DFT results

Compound; Space group; Functional; Remark; Photon energy at which the direct absorption coefficient reaches 1 μm⁻¹ [eV]; Calculated blueshift of the absorption onset from the bandgap [eV]; Photon energy at which the direct absorption coefficient reaches 10 μm⁻¹ [eV]; 589 nm absorption coefficient due to k-conserving transitions [per μm]; Ideal PCE at 0.5 μm absorber thickness (direct transitions only) [%]
orthorhombic samarium cobaltite; -; r2SCAN+U shifted to the HSE06 gap; 4f levels left out; 3.11; 0.09; 3.33; 0.00; 3.5
Sn3Mg2O8; C2/m, monoclinic; r2SCAN shifted to the HSE06 gap; -; 4.41; 0.24; 5.34; 0.00; 0.0
RaPbB2O6; R-3, rhombohedral; r2SCAN shifted to the HSE06 gap; -; 3.87; 0.43; 4.38; 0.00; 0.1
GdSc3B4O12; R32, rhombohedral; r2SCAN shifted to the HSE06 gap; -; 7.00; 0.52; 8.24; 0.00; 0.0